Computed values

1. Na<sub>2</sub>H<sub>2</sub>SSe (space group Pm, monoclinic): DFT-r2SCAN volume of the conventional unit cell (Z = 1) 109.3 Å³
2. Pt: DFT-PBE volume of the conventional unit cell (4 atoms) 62.46 Å³, volume per atom 15.62 Å³
3. ZnMoTi<sub>2</sub> (space group P4/mmm, tetragonal): DFT-r2SCAN volume of the conventional unit cell (4 atoms) 62.68 Å³
4. In3AlP2N2 (space group Cm): PET-MAD-S 1.6 (machine-learned potential) volume of the conventional unit cell 604.8 Å³, number of formula units Z 4
5. GaZn<sub>2</sub>Rh (space group P2<sub>1</sub>/m, monoclinic): DFT-PBEsol volume of the conventional unit cell 111.1 Å³, number of formula units Z 2
6. UPr<sub>3</sub>O<sub>7</sub> (space group Cmcm, orthorhombic): DFT-HSE06 volume of the conventional unit cell (Z = 4) 694.3 Å³
7. monoclinic Li2ZrO3 (space group C2/c): DFT-r2SCAN volume of the conventional unit cell 242.6 Å³, number of atoms in the cell 24
8. MgLuZn (space group P-62m): DFT-PBEsol volume of the conventional unit cell (9 atoms) 187.0 Å³
9. InLiGeSe<sub>4</sub> (space group I-4, tetragonal): DFT-PBEsol volume of the conventional unit cell 353.0 Å³, number of atoms in the cell 14
10. CsSbB<sub>2</sub>O<sub>6</sub> (space group Pna2<sub>1</sub>, orthorhombic): DFT-r2SCAN volume of the conventional unit cell 542.4 Å³, number of formula units Z 4
11. Bi<sub>6</sub>Se<sub>2</sub>Te<sub>7</sub> (space group C2/m, monoclinic): PET-OMat-S+D3(BJ) (machine-learned potential) volume of the conventional unit cell 982.2 Å³, number of formula units Z 2, volume per atom 32.74 Å³
12. GaNiTe<sub>2</sub> (space group P-3m1, trigonal): r2SCAN+rVV10 volume of the conventional unit cell 208.4 Å³, number of atoms in the cell 8
13. cattierite (CoS<sub>2</sub>): RPBE volume of the conventional unit cell 172.3 Å³, number of atoms in the cell 12
14. LiScSe2 (space group P-6m2): PET-MAD-S 1.6 (machine-learned potential) volume of the conventional unit cell 96.67 Å³, number of atoms in the cell 4, volume per atom 24.17 Å³
15. ZrGe<sub>2</sub>O<sub>6</sub> (space group Pbcn, orthorhombic): DFT-r2SCAN volume of the conventional unit cell (Z = 4) 357.5 Å³
16. ordered Hf<sub>0.5</sub>Ti<sub>0.5</sub>Si (space group Cmmm, orthorhombic): r2SCAN+rVV10 volume of the conventional unit cell 126.9 Å³, number of atoms in the cell 8
17. tetragonal KCuTiN2 (space group P-4m2, no. 115): PET-MAD-S 1.6 (machine-learned potential) volume of the conventional unit cell (Z = 1) 79.98 Å³
18. Sn<sub>2</sub>S<sub>2</sub>SeTe (space group P1, triclinic): HSE06+D3(BJ) volume of the conventional unit cell 147.6 Å³, number of formula units Z 1
19. Co<sub>4</sub>Mn<sub>4</sub>V<sub>4</sub>Pr (space group I4/mmm, tetragonal): DFT-PBE volume of the conventional unit cell (Z = 2) 347.4 Å³
20. W<sub>7</sub>Ta<sub>24</sub>Ti (space group Fmmm, orthorhombic): DFT-r2SCAN volume of the conventional unit cell (128 atoms) 2237 Å³
21. ZnBaGe<sub>2</sub>O<sub>6</sub> (space group R-3, rhombohedral): rigid-ion Morse (force field) volume of the conventional unit cell (hexagonal axes) 431.9 Å³, number of formula units Z 3, volume per atom 14.40 Å³
22. NiB (space group Cmcm, orthorhombic): DFT-PBEsol volume of the conventional unit cell 62.76 Å³, number of formula units Z 4
23. Cs3CdTe3 (space group C2/m): r2SCAN+rVV10 volume of the conventional unit cell (28 atoms) 1228 Å³, volume per atom 43.85 Å³
24. TaBiLi<sub>2</sub>O<sub>6</sub> (space group R-3, rhombohedral): r2SCAN+rVV10 volume of the conventional unit cell (hexagonal axes, 60 atoms) 693.6 Å³, volume per atom 11.56 Å³